DFT results

Formula  Symmetry  System  Theory  Remark  Result  observed
O4 V1 Zr1  P2/c  -  r2SCAN+rVV10, without spin-orbit coupling, averaged at 300 K, over all directions  -  avg. m$_{h}$* 2.34 m0  -
Rh5 Sb5 Ta4  I-4  -  r²SCAN  -  B/G 2.53; P-wave velocity V$_{P}$ 4.77 km/s; shear-wave speed c$_{s}$ 2.43 km/s; average sound velocity 2.72 km/s; Debye temp. 295 K; lower limit of lattice thermal conductivity 0.71 W/(m K)  -
Sr2Pt4Zn3Sb  P-4m2  -  r²SCAN  -  EFG V$_{zz}$ (Sr) 1.56 ×10²¹ V/m²; EFG asymmetry (Sr) 0.17; absolute value of the nuclear quadrupole coupling constant of strontium 11.5 MHz; highest nuclear quadrupole resonance frequency of strontium 1.91 MHz; EFG V$_{zz}$ (Sb) -4.51 ×10²¹ V/m²; EFG asymmetry (Sb) 0.00  -
GdCr3(BO3)4  R32  -  r2SCAN+U  -  Curie temp. 22 K; mean-field ordering temperature 27 K; θ$_{CW}$ 18 K; spin-wave bandwidth 8.2 meV; spin-wave exchange stiffness D 13 meV Å²; exchange stiffness coefficient 0.43 pJ/m  -
Ag1 S3 Sn2 Te1  R-3m  electrons as charge carriers  HSE06+SOC  -  thermopower S with 1e+18 carriers/cm³ at 900 K -115 uV/K; thermopower S with 1e+19 carriers/cm³ at 900 K -238 uV/K; thermopower S with 1e+20 carriers/cm³ at 900 K -266 uV/K; thermopower S with 1e+21 carriers/cm³ at 900 K -100 uV/K  -
Ni2Co3  I4/mmm  -  PBEsol+SOC  -  electronic density of states near the Fermi level (within about 0.2 eV) 1.067 states/eV per atom; largest on-site spin moment 1.654 μB; maximum on-site orbital magnetic moment (absolute value) 0.070 μB  -
Ba2BiVO6  Cmc21  -  r²SCAN  -  static dielectric constant κ 12  Ba2BiVO6 (monoclinic): static permittivity = 25 (ceramic, 298 K, approximate value)
Fm-3m Al(111) on R-3m CdCl2(0001)  -  -  r2SCAN+rVV10  -  shortest interfacial contact distance 3.51 angstrom; interface dipole (ID) 0.0350 eV  -
Ba3 Hf1 O9 V2  C2  absolute temperature 600 K  r2SCAN+U  -  phonon frequency at 50% of cumulative κ$_{lat}$ (grain size 100 nm) 71 cm-1; phonon frequency at 90% of cumulative κ$_{lat}$ (grain size 100 nm) 259 cm-1  -
As2 Ba3 Sb4 Sr3  P-62m  -  r2SCAN+rVV10  -  EFG V$_{zz}$ (Ba) -3.81 ×10²¹ V/m²; EFG asymmetry (Ba) 0.35; absolute value of the nuclear quadrupole coupling constant of barium 21.7 MHz; highest nuclear quadrupole resonance frequency of barium 11.1 MHz; EFG V$_{zz}$ (Sr) -1.48 ×10²¹ V/m²; EFG asymmetry (Sr) 0.88  -
amorphous Ta–Si–Hf–O (12.5 at.% Ta, 12.2 at.% Si, 6.6 at.% Hf and 68.8 at.% O)  -  -  r2SCAN+rVV10  a learned potential made the glass; this method failed its lab check; its conductivities tend to be low  AF thermal conductivity at 300 K 0.599 W/(m K); thermal diffusivity at 300 K 0.304 mm²/s  -
P2 S6 Sn1  R3  absolute temperature 300 K  r2SCAN+rVV10  -  cubic anharmonic force as a percentage of the harmonic force at classical thermal displacements 16; 4ph percentage of the scattering rate of heat-carrying modes 7; percent of lattice heat conduction due to interband phonon tunneling 1  -
Bi1 Sc1 Te3  R3m  (01-18) face  r2SCAN+rVV10  -  γ$_{surf}$ 0.5 J m⁻²  -
Ba1 Ca4 Rh2  Ima2  -  r²SCAN  -  nearest-neighbour bond length d(Ca–Rh) 2.76 angstrom; nearest-neighbour bond length d(Ba–Rh) 3.06 angstrom  -
Mo9 Ti2 V1  Immm  -  r²SCAN  -  mass density 9.098 g cm⁻³; average nearest-neighbour interatomic distance 2.695 angstrom; lattice constant a 4.432 angstrom; unit-cell parameter b 6.265 angstrom; lattice parameter c 13.28 angstrom; mean bond length at the V site for 8-fold coordination 2.692 angstrom  -
Ag1 Al4 Se7  Pmn2$_{1}$  -  r2SCAN+rVV10  -  energy above the convex hull 120 meV per atom; cohesion energy 3.83 eV/atom; mass density 3.85 g cm⁻³  -